Simulation summary

Crystal  Functional  Remark  Result
GaP(110) (F-43m) on top of Cu2SiSe3(010) (Cc)  r2SCAN+rVV10 with HSE06 band edges  -  valence band lineup (GaP measured from Cu2SiSe3) -0.528 eV; conduction band lineup (GaP measured from Cu2SiSe3) 0.272 eV
GaS(0001) (P6_3/mmc) on top of PtS(100) (P4_2/mmc)  r2SCAN+rVV10 with HSE06 band edges  -  valence band lineup (GaS measured from PtS) -1.47 eV; conduction band lineup (GaS measured from PtS) -0.758 eV
AlN(11-20) (P6_3mc) on top of HfO2(100) (P4_2/nmc)  r2SCAN+rVV10 with HSE06 band edges  -  valence band lineup (AlN measured from HfO2) 1.35 eV; conduction band lineup (AlN measured from HfO2) 0.691 eV
BaTe(100) (Fm-3m) on top of HfZrO4(101) (P-1) [baddeleyite (-101)], coincidence cell 2  r2SCAN+rVV10 with HSE06 band edges  -  valence band lineup (BaTe measured from HfZrO4) 2.65 eV; conduction band lineup (BaTe measured from HfZrO4) -0.671 eV
CaSnF6(11-20) (R-3) on top of PbS(100) (Fm-3m)  r2SCAN+rVV10 with HSE06 band edges  -  valence band lineup (CaSnF6 measured from PbS) -7.21 eV
RbLuS2(0001) (R-3m) on top of InN(10-10) (P6_3mc)  r2SCAN+rVV10 with HSE06 band edges  -  valence band lineup (RbLuS2 measured from InN) 1.07 eV; conduction band lineup (RbLuS2 measured from InN) 3.62 eV
LiF(100) (Fm-3m) on top of MoSe2(0001) (P6_3/mmc)  r2SCAN+rVV10 with HSE06 band edges  -  valence band lineup (LiF measured from MoSe2) -4.29 eV; conduction band lineup (LiF measured from MoSe2) 6.16 eV
P-4m2 InGaAs2(001) [zincblende (100)] on Pbca PdSe2(001)  r2SCAN+rVV10 with HSE06 band edges  -  valence band lineup (InGaAs2 measured from PdSe2) 0.369 eV
P21/m ZrSe3(001) on C2/m Al2O3(100)  r2SCAN+rVV10 with HSE06 band edges  -  valence band lineup (ZrSe3 measured from Al2O3) 1.95 eV; conduction band lineup (ZrSe3 measured from Al2O3) -3.74 eV
ZrSiO4(100) (I4_1/amd) on top of TiO2(110) (P4_2/mnm)  r2SCAN+rVV10 with HSE06 band edges  -  valence band lineup (ZrSiO4 measured from TiO2) -1.59 eV; conduction band lineup (ZrSiO4 measured from TiO2) 1.52 eV
F-43m BN(110) on Pa-3 SrN2O6(110)  r2SCAN+rVV10 with HSE06 band edges  -  valence band lineup (BN measured from SrN2O6) 2.70 eV; conduction band lineup (BN measured from SrN2O6) 2.71 eV
Pca21 HfO2(100) on P42/mnm MnF2(100)  r2SCAN+rVV10 with HSE06 band edges  -  valence band lineup (HfO2 measured from MnF2) -1.12 eV; conduction band lineup (HfO2 measured from MnF2) 0.106 eV
InGaO3(11-20) (P6_3/mmc) on top of CuGaSe2(101) (I-42d)  r2SCAN+rVV10 with HSE06 band edges  -  valence band lineup (InGaO3 measured from CuGaSe2) -2.40 eV; conduction band lineup (InGaO3 measured from CuGaSe2) -0.465 eV
MgF2(110) (P4_2/mnm) on top of CdS(110) (F-43m)  r2SCAN+rVV10 with HSE06 band edges  -  valence band lineup (MgF2 measured from CdS) -4.84 eV; conduction band lineup (MgF2 measured from CdS) 2.69 eV
AlInP2(100) (P-4m2) [zincblende (110)] on top of Li3TaO4(001) (C2/c)  r2SCAN+rVV10 with HSE06 band edges  -  valence band lineup (AlInP2 measured from Li3TaO4) 3.30 eV; conduction band lineup (AlInP2 measured from Li3TaO4) -0.67 eV
F-43m GaSb(110) on R-3 ZnPtF6(01-12)  r2SCAN+rVV10 with HSE06 band edges  -  valence band lineup (GaSb measured from ZnPtF6) 3.24 eV; conduction band lineup (GaSb measured from ZnPtF6) -0.413 eV
CaS(100) (Fm-3m) on top of Sb2AsS2(20-1) (C2/m)  r2SCAN+rVV10 with HSE06 band edges  -  valence band lineup (CaS measured from Sb2AsS2) -1.40 eV; conduction band lineup (CaS measured from Sb2AsS2) 1.39 eV
Sr2ZnN2(001) (I4/mmm) on top of InGaSb2(001) (P-4m2) [zincblende (100)]  r2SCAN+rVV10 with HSE06 band edges  -  valence band lineup (Sr2ZnN2 measured from InGaSb2) -0.95 eV; conduction band lineup (Sr2ZnN2 measured from InGaSb2) 0.55 eV
MgF2(101) (P4_2/mnm) on top of InPS4(100) (I-4)  r2SCAN+rVV10 with HSE06 band edges  -  valence band lineup (MgF2 measured from InPS4) -2.93 eV; conduction band lineup (MgF2 measured from InPS4) 3.23 eV
Ba2TiSi2O8(100) (P4bm) on top of SrSe(100) (Fm-3m)  r2SCAN+rVV10 with HSE06 band edges  -  valence band lineup (Ba2TiSi2O8 measured from SrSe) -3.38 eV; conduction band lineup (Ba2TiSi2O8 measured from SrSe) -0.459 eV
KPrS2(10-14) (R-3m) on top of MoTe2(0001) (P6_3/mmc)  r2SCAN+rVV10 with HSE06 band edges  4f levels left out  valence band lineup (KPrS2 measured from MoTe2) -0.377 eV; conduction band lineup (KPrS2 measured from MoTe2) 1.49 eV
PdF4(110) (Fdd2) on top of Si(111) (Fd-3m)  r2SCAN+rVV10 with HSE06 band edges  -  valence band lineup (PdF4 measured from Si) -1.40 eV; conduction band lineup (PdF4 measured from Si) 0.443 eV
Ca3WO6(001) (P2_1/c) on top of BaTiO3(100) (Amm2)  r2SCAN+rVV10 with HSE06 band edges  -  valence band lineup (Ca3WO6 measured from BaTiO3) -0.429 eV; conduction band lineup (Ca3WO6 measured from BaTiO3) 0.676 eV
Cm ScAl3N4(010) [wurtzite (11-20)] on P3221 SiO2(10-10)  r2SCAN+rVV10 with HSE06 band edges  -  valence band lineup (ScAl3N4 measured from SiO2) 2.57 eV; conduction band lineup (ScAl3N4 measured from SiO2) -0.256 eV
P41212 SiO2(001) on P21 HfZrO4(001) [ferroelectric hafnia (100)]  r2SCAN+rVV10 with HSE06 band edges  -  valence band lineup (SiO2 measured from HfZrO4) -0.889 eV; conduction band lineup (SiO2 measured from HfZrO4) 0.947 eV
I-42d ZnGeP2(110) on P21/m ZrSe3(001)  r2SCAN+rVV10 with HSE06 band edges  -  valence band lineup (ZnGeP2 measured from ZrSe3) 0.37 eV; conduction band lineup (ZnGeP2 measured from ZrSe3) 1.29 eV
P21/c TlAsS2(001) on P63mc GaN(0001)A  r2SCAN+rVV10 with HSE06 band edges  -  valence band lineup (TlAsS2 measured from GaN) 1.32 eV; conduction band lineup (TlAsS2 measured from GaN) 0.28 eV
LaLuO3(100) (Pnma) on top of BaTiO3(110) (P4mm)  r2SCAN+rVV10 with HSE06 band edges  -  valence band lineup (LaLuO3 measured from BaTiO3) -0.278 eV; conduction band lineup (LaLuO3 measured from BaTiO3) 2.99 eV
CuCl(110) (F-43m) on top of ZnGeP2(110) (I-42d)  r2SCAN+rVV10 with HSE06 band edges  this method missed its lab check  valence band lineup (CuCl measured from ZnGeP2) -0.27 eV; conduction band lineup (CuCl measured from ZnGeP2) 0.22 eV
Ge(110) (Fd-3m) on top of InGaAs2(112) (P-4m2) [zincblende (110)], coincidence cell 3  r2SCAN+rVV10 with HSE06 band edges  not checked against measurements  valence band lineup (Ge measured from InGaAs2) 0.39 eV; conduction band lineup (Ge measured from InGaAs2) 0.50 eV
Al4CO4(110) (Cmc2_1) on top of AlN(10-10) (P6_3mc)  r2SCAN+rVV10 with HSE06 band edges  -  valence band lineup (Al4CO4 measured from AlN) 0.11 eV; conduction band lineup (Al4CO4 measured from AlN) -0.32 eV
F-43m ZnS(110) on Ia-3 Y2O3(110)  r2SCAN+rVV10 with HSE06 band edges  -  valence band lineup (ZnS measured from Y2O3) 1.67 eV; conduction band lineup (ZnS measured from Y2O3) -0.606 eV